Simulation summary

At the DFT (r2SCAN) level, Ca3In2Si4 (space group C2/m) shows a field gradient Vzz (In) of 9.71 ×10²¹ V/m², a field gradient's asymmetry (In) of 0.50, a quadrupole coupling size (In) of 181 MHz and a highest NQR line (In) of 29.6 MHz. At the DFT (r2SCAN) level, LaYO2Te (space group I4mm) shows a powder d of 1.99 pm/V, a largest d with pump and harmonic polarised alike of 2.77 pm/V and a Miller ratio of 0.013 pm/V. At the DFT (r2SCAN) level, the (20-1) surface of FeCr2S4 (space group C2/m) shows an adsorption energy of whole H2 in r2SCAN of -0.15 eV. According to PBE0, Al at the Sn position paired with Al at the Sn position (AlSn–AlSn) in rutile SnO2 has a binding energy (positive if they attract) (Al_Sn(0) + Al_Sn(+1) → Al_Sn–Al_Sn(+1)) of 0.35 eV, a binding energy (positive if they attract) (Al_Sn(0) + Al_Sn(0) → Al_Sn–Al_Sn(0)) of 0.27 eV, a binding energy (positive if they attract) (Al_Sn(-1) + Al_Sn(0) → Al_Sn–Al_Sn(-1)) of 0.37 eV and a binding energy (positive if they attract) (Al_Sn(-1) + Al_Sn(-1) → Al_Sn–Al_Sn(-2)) of -0.44 eV. At the r2SCAN+rVV10 level, LaHIBr (space group R3m) shows an electron density of states mass of 2.7 m_e, an effective density of conduction states at 300 K of 1.1e+20 per cm³, a distance to the next conduction band of 0.23 eV, a hole mass of 1.5 m_e, a hole density of states mass of 4.6 m_e and an effective density of valence states at 300 K of 2.5e+20 per cm³. At the r2SCAN+SOC level, SrMgF4 (space group P2_1/c) shows a valence spin splitting of 0.00 meV, a valence spin splitting coefficient α of 0.00 eV Å, a conduction spin splitting of 0.00 meV and a conduction spin splitting coefficient α of 0.00 eV Å. At the DFT (r2SCAN) level, Mg3Au2 (space group I4/mmm) shows a reflectance (450 nm) of 83 %, a reflectance (550 nm) of 80 %, a reflectance (633 nm) of 80 % and a reflectance (650 nm) of 80 %. According to DFT (r2SCAN), Sc2Mg2InGa (space group P-6m2) (remark: metallic, and in good metals electrons carry most of the heat) has a bulk over shear modulus of 1.43, a longitudinal sound speed of 5.45 km/s, a transverse sound speed of 3.28 km/s, a mean sound speed of 3.62 km/s, a Debye temperature of 391 K and a minimum lattice thermal conductivity of 0.88 W/(m K). At the r2SCAN shifted to the HSE06 gap level, La2O2(O2) (space group C2/m) shows a refractive index at long wavelengths of 1.96, an electronic permittivity of 3.83, a refractive index at 589 nm of 1.99, a birefringence at long wavelengths of 0.082, a birefringence at 589 nm of 0.089 and a Abbe number of 41. At the r2SCAN+rVV10 shifted to the HSE06 gap level, Fr2P2S6 (space group Immm) shows a refractive index at 589 nm (along a) of 2.15, a refractive index at 589 nm (along b) of 1.94 and a refractive index at 589 nm (along c) of 2.14. At the DFT (r2SCAN) level, a neutral missing B atom (VB) in BaBiO(BO3) (space group Pnma) (B-rich growth conditions) shows a formation energy of 8.98 eV. At the r2SCAN+rVV10 level, KPb2NpCl8 (space group P2/m) shows an energy above hull of 90 meV/atom, a cohesive energy of 3.76 eV/atom, a density of 4.28 g/cm³ and a formation energy with spin-orbit coupling of -1.804 eV/atom. According to r2SCAN+rVV10 with HSE06 band edges, a tetragonal IrO2(100) contact on tetragonal ZnSb2O6(100) (remark: this method failed a lab check: a barrier's change between two metals on one substrate) has an electron barrier of -0.000593 eV and a hole barrier of 2.81 eV. At the vdW-DF3-opt2 level, Y2InTe4 (space group R-3m) shows a volume of 33.1 Å³/atom. According to DFT (r2SCAN), Y4AlSiO8N (space group P2_1/c) has an energy above hull of 15 meV/atom, a cohesive energy of 6.93 eV/atom and a density of 4.54 g/cm³. At the hybrid DFT (HSE06) level, LaNiGa (space group P-6m2) shows a density of states within about 0.2 eV of the Fermi level of 0.606 states/eV per atom and a mean Fermi velocity of 5.529 10⁵ m/s.